Simulation summary

C24H32O5 (space group P1) was studied in r2SCAN+rVV10, where its electron effective mass for density of states calculations equals 6.8 m_0, its effective conduction band density of states (300 K) equals 4.5e+20 per cm³, its spacing of the two lowest CBs equals 0.53 eV, its effective mass of a hole (m*_h) equals 24 m_0, its valence-band density-of-states effective mass equals 11 m_0 and its effective valence band density of states (300 K) equals 9.1e+20 per cm³. Within DFT (r2SCAN), Dy₂CuGe₄O₁₂ (space group P-1, no. 2) is found to have an electron effective mass for density of states calculations of 6.9 m_0, an effective conduction band density of states (300 K) of 4.5e+20 per cm³, an E(next same-spin CB) − E(lowest CB) of 1.48 eV, an energy distance to the bottom of the conduction band of opposite spin of 1.41 eV, an effective mass of a hole (m*_h) of 3.7 m_0 and a valence-band density-of-states effective mass of 4.0 m_0. Ba₃Ca₂(PO₄)₃F (space group P6₃/m, no. 176) was studied in DFT (r2SCAN), where its electron effective mass for density of states calculations equals 0.53 m_0, its effective conduction band density of states (300 K) equals 9.7e+18 per cm³, its spacing of the two lowest CBs equals 0.96 eV, its effective mass of a hole (m*_h) equals 8.0 m_0, its valence-band density-of-states effective mass equals 12 m_0 and its effective valence band density of states (300 K) equals 1.1e+21 per cm³. Within DFT (r2SCAN), SrCaPdO₃ (space group Imm2, no. 44) is found to have an electron effective mass for density of states calculations of 1.5 m_0, an effective conduction band density of states (300 K) of 4.6e+19 per cm³, a spacing of the two lowest CBs of 2.87 eV, an effective mass of a hole (m*_h) of 1.7 m_0, a valence-band density-of-states effective mass of 5.3 m_0 and an effective valence band density of states (300 K) of 3.1e+20 per cm³.